At the GFN1-xTB (tight binding) level, LiCu$_3$Cl$_4$ in #121 shows a cell volume V of 322.5 Å³ and a number of atoms in the cell of 16.

According to r2SCAN+SOC, Rh$_3$Zn in #47 has a cell volume V of 54.58 Å³ and a number of formula units Z of 1.